## Nb3V (Cmcm)
r2SCAN meta-GGA results
average spin moment per V atom including induced moments: 1.72 Bohr magnetons

## ZnCo2Zr (Fm-3m)
r2SCAN meta-GGA results
average spin moment per Co atom including induced moments: 0.88 Bohr magnetons

## Co4HfSc (F-43m)
r2SCAN meta-GGA results
average spin moment per Co atom including induced moments: 1.02 Bohr magnetons

## Ca2Mn(BO3)2 (P-1)
r²SCAN+U results
average spin moment per Mn atom including induced moments: 5 Bohr magnetons